beryllium silicon nitride (BeSiN2) (No. 29)
functional: r2SCAN+rVV10
unit-cell volume: 265.6 Å³
number of formula units Z: 8
volume per atom: 8.300 Å³

IrIn2BiO8 (Cmmm)
functional: MACE-MPA-0 (machine-learned potential)
remark: not the ground state
volume of the conventional unit cell: 317.9 Å³
number of formula units Z: 2

Cs2Rh2F13 (P-1)
functional: r²SCAN
unit cell volume (17 atoms): 289.2 Å³

Al7Pt (No. 166)
functional: PET-OMat-S (machine-learned potential)
unit cell volume (hexagonal axes, Z = 3): 388.6 Å³
volume per atom: 16.19 Å³

CsK2P (No. 164)
functional: r²SCAN
unit cell volume (Z = 2): 307.9 Å³
volume per atom: 38.49 Å³

MgMn4S6 (No. 148)
functional: MACE-MPA-0 (machine-learned potential)
unit cell volume (hexagonal axes): 588.3 Å³
number of formula units Z: 3

Pd2PtZr (No. 123)
functional: GGA-PBEsol
unit cell volume (Z = 1): 62.92 Å³
volume per atom: 15.73 Å³

B2 AgMg (No. 221)
functional: MS2
volume of the conventional unit cell: 35.67 Å³
number of atoms in the cell: 2

CuO6PbPt2 (No. 65)
functional: GGA-PBEsol
unit cell volume (Z = 2): 242.6 Å³

CoPS3 (C2/m)
functional: rev-vdW-DF2
unit cell volume: 345.9 Å³
number of atoms in the cell: 20

Mn2Ta3Ti (No. 123)
functional: r²SCAN
unit-cell volume (6 atoms): 91.14 Å³

TiGe (Pnma)
functional: r²SCAN
unit cell volume (8 atoms): 127.5 Å³

AgAs2CuS2 (No. 31)
functional: PET-OMat-S (machine-learned potential)
volume of the unit cell (Z = 2): 261.0 Å³
volume per atom: 21.75 Å³

GeSi4C5 (I-4)
functional: MACE-MPA-0 (machine-learned potential)
volume of the unit cell (20 atoms): 217.4 Å³

BaGa2In6 (No. 123)
functional: r²SCAN
volume of the unit cell (Z = 1): 237.0 Å³
volume per atom: 26.33 Å³

Hg3KNa2PSb (No. 160)
functional: HSE
unit cell volume (hexagonal axes): 745.1 Å³
number of formula units Z: 3

SSeW (No. 164)
functional: PBE+D3(BJ)
unit cell volume (Z = 2): 111.4 Å³
volume per atom: 18.57 Å³

As4GaIn4P (No. 160)
functional: PET-OMat-S (machine-learned potential)
unit cell volume (hexagonal axes): 835.0 Å³
number of formula units Z: 3
volume per atom: 27.83 Å³

AgF3 (C2/m)
functional: rev-vdW-DF2
unit-cell volume (Z = 4): 238.0 Å³
volume per atom: 14.87 Å³

zinc tin antimonide (ZnSnSb2) (No. 160)
functional: GGA-PBEsol
cell volume V (hexagonal axes): 370.4 Å³
number of formula units Z: 3

germanium diselenide (GeSe2) (No. 137)
functional: HSE06+D3
conventional cell volume (6 atoms): 146.9 Å³

L12 Pd3Sn
functional: HSE
conventional cell volume: 64.05 Å³
number of formula units Z: 1
volume per atom: 16.01 Å³

Ga2NP (No. 187)
functional: PBE+D3(BJ)
unit cell volume (Z = 1): 78.42 Å³

hexagonal rhenium diboride (No. 194)
functional: GGA-PBEsol
unit-cell volume (6 atoms): 53.94 Å³
volume per atom: 8.990 Å³

CGa2Ni2Y (No. 123)
functional: HSE
unit cell volume (Z = 1): 82.08 Å³

Au5Sn4 (No. 87)
functional: MACE-MPA-0 (machine-learned potential)
volume of the conventional unit cell (18 atoms): 449.5 Å³

B2 TiRu (Pm-3m)
functional: GGA-PBE
cell volume V: 29.26 Å³
number of formula units Z: 1

GeTe4Zn2 (No. 121)
functional: r²SCAN
unit cell volume: 434.2 Å³
number of atoms in the cell: 14

NbNi2Si3 (No. 115)
functional: SevenNet-l3i5 (machine-learned potential)
conventional cell volume (6 atoms): 85.20 Å³

CsK4Hg3F12 (Im-3)
functional: r²SCAN
cell volume V: 793.6 Å³
number of atoms in the cell: 40
volume per atom: 19.84 Å³

silver(I) bromide (AgBr) (No. 136)
functional: GGA-PBEsol
unit cell volume (Z = 4): 242.9 Å³

HfMn2Zn3 (No. 123)
functional: r²SCAN
remark: not the ground state
volume of the unit cell: 92.41 Å³
number of formula units Z: 1